First-principles data

Calculations on the trigonal zirconium ditelluride (0001)/hexagonal potassium arsenide (0001) interface, lattice match 2 with r2SCAN+rVV10 (remark: this method failed a lab check: work of separation) yield a work of interfacial separation of 0.611 J m⁻². With r2SCAN+rVV10, we obtain for the tetragonal titanium aluminide (101)/B2 HoRh(110) interface a work of interfacial separation of 2.98 J m⁻², a shortest film–substrate distance of 2.44 Å and a work function difference (TiAl minus HoRh) of 0.656 eV. With r2SCAN+rVV10, we obtain for the rhombohedral strontium nitride bromide (10-14)/trigonal zirconium disulfide (0001) interface a work of interfacial separation of 0.571 J m⁻², a shortest film–substrate distance of 2.97 Å and a potential step due to the interface dipole of -2.13 eV. Calculations on P63/mmc Zr2InN(0001) on P-3m1 Ho2O2Se(0001) with r2SCAN+rVV10 (remark: this method failed a lab check: work of separation) yield a work of interfacial separation of 1.68 J m⁻². With r2SCAN+rVV10, we obtain for the cubic zinc selenide (110)/rhombohedral RbLuS2(10-14) interface a work of interfacial separation of 0.526 J m⁻², a shortest film–substrate distance of 2.37 Å and a potential step due to the interface dipole of 1.23 eV. With r2SCAN+rVV10, we obtain for the fluorite calcium fluoride (110)/M'-GdTaO4(010) interface, lattice match 2 a work of interfacial separation of 0.808 J m⁻², a shortest film–substrate distance of 2.18 Å and a potential step due to the interface dipole of -1.43 eV. With r2SCAN+rVV10, we obtain for the 1T'-MoTe2(001)/rhombohedral yttrium oxyfluoride (01-12) interface (remark: this method failed a lab check: work of separation) a work of interfacial separation of 0.32 J m⁻². Calculations on P3121 GeO2(10-10) on P42/mnm ZnF2(101) with r2SCAN+rVV10 yield a work of interfacial separation of 2.29 J m⁻², a shortest film–substrate distance of 1.78 Å and a potential step due to the interface dipole of 0.45 eV. Calculations on the cubic ruthenium disulfide (100)/tetragonal tin monoxide (001) interface with r2SCAN+rVV10 yield a work of interfacial separation of 1.36 J m⁻², a shortest film–substrate distance of 2.65 Å and a potential step due to the interface dipole of 1.14 eV. With r2SCAN+rVV10, we obtain for the cubic sodium chloride (100)/orthorhombic Bi2TeO5(100) interface a work of interfacial separation of 0.378 J m⁻², a shortest film–substrate distance of 2.47 Å and a potential step due to the interface dipole of 0.326 eV. Calculations on Fd-3m ScNi2(100) on Pm-3m HfRu(100) with r2SCAN+rVV10 yield a work of interfacial separation of 3.95 J m⁻², a shortest film–substrate distance of 2.38 Å and a work function difference (ScNi2 minus HfRu) of -0.667 eV. Calculations on the trigonal tantalum hemicarbide (10-10)/cubic strontium telluride (100) interface with r2SCAN+rVV10 (remark: this method failed a lab check: work of separation) yield a work of interfacial separation of 1.83 J m⁻². With r2SCAN+rVV10, we obtain for the hexagonal cadmium sulfide (0001)A/trigonal BaMg2Bi2(0001) interface a work of interfacial separation of 0.94 J m⁻², a shortest film–substrate distance of 2.59 Å and a potential step due to the interface dipole of 0.70 eV. Calculations on the α-Cr2O3(10-11)/rhombohedral alumina(01-12) interface, lattice match 3 with r2SCAN+rVV10 yield a work of interfacial separation of 1.85 J m⁻², a shortest film–substrate distance of 1.81 Å and a potential step due to the interface dipole of 0.316 eV. With r2SCAN+rVV10, we obtain for the tetragonal InGaP2(100) [zincblende (110)]/monoclinic AlGa3N4(010) [wurtzite (11-20)] interface a work of interfacial separation of 1.33 J m⁻², a shortest film–substrate distance of 1.76 Å and a potential step due to the interface dipole of 0.46 eV. Calculations on the hexagonal InGaO3(0001)/orthorhombic lanthanum ferrite (110) interface with r2SCAN+rVV10 yield a work of interfacial separation of 1.78 J m⁻², a shortest film–substrate distance of 1.82 Å and a potential step due to the interface dipole of 0.715 eV.